1. trigonal molybdenum ditelluride in P31m, #157: mBJ calculated difference between the lowest direct gap and the fundamental band gap in mBJ 0.21 eV